Simulation summary

- Ca2TaMoO6 in P21/c: r²SCAN with independent particles and HSE06's gap, at 589 nm birefringence at 589 nm (if below the direct band gap) 0.057, refractive index at 589 nm (for photon energies below the direct gap) 2.42
- Ta2O5 in Pmmn: r²SCAN with independent particles and HSE06's gap, at 589 nm birefringence at 589 nm (if below the direct band gap) 0.291, refractive index at 589 nm (for photon energies below the direct gap) 2.14